Calculations on monoclinic In4BeZn2Te9 in C2 (light: sun, lifetime: 1, gap: HSE06, bands: semilocal) with HSE06, with r2SCAN's spin-orbit correction yield a calculated band gap in the cell of 1.37 eV.
Calculations on tetragonal Al2GaLiAs2Se2 in P-4m2 (light: 520, lifetime: 1, gap: HSE06, bands: semilocal) with HSE06, with r2SCAN's spin-orbit correction yield a calculated band gap in the cell of 2.29 eV.
With G0W0 from r2SCAN, with r2SCAN's spin-orbit correction, we obtain for orthorhombic GaNa3As2 in Ibam (light: sun, lifetime: 1, gap: G0W0, bands: semilocal) a calculated band gap in the cell of 1.64 eV.